Simulation summary

formula, space group, system, method, result
orthorhombic PtNi2Al3, Cmmm, "aluminum-site gallium (Ga_Al) (14-fold site), 16.7% Ga doping", LDA (VWN), average DOS within approximately ±0.4 eV of the Fermi level 0.377 states/eV per atom
cubic TiRh3, Pm-3m, -, AM05, average DOS within approximately ±0.4 eV of the Fermi level 0.896 states/eV per atom
hexagonal Mg7Zn, P-6m2, -, r2SCAN meta-GGA, average DOS within approximately ±0.4 eV of the Fermi level 0.336 states/eV per atom; enthalpy of mixing ΔH_mix with respect to pure P63/mmc zinc and P63/mmc magnesium 3.386 meV per atom
trigonal SnSi3, P3m1, under an applied pressure of 6 GPa, r2SCAN meta-GGA, average DOS within approximately ±0.4 eV of the Fermi level 0.142 states/eV per atom
NbSiC2, P63mc, -, DFT (PBEsol), average DOS within approximately ±0.4 eV of the Fermi level 0.397 states/eV per atom
monoclinic Re4S3Se3Te2, Pm, -, PBE+D3(BJ), average DOS within approximately ±0.4 eV of the Fermi level 0.300 states/eV per atom
fcc rhodium, -, -, optB86b-vdW, average DOS within approximately ±0.4 eV of the Fermi level 1.403 states/eV per atom
tetragonal Li3Ti8O16, P-4m2, -, GFN1-xTB (tight binding), average DOS within approximately ±0.4 eV of the Fermi level 0.438 states/eV per atom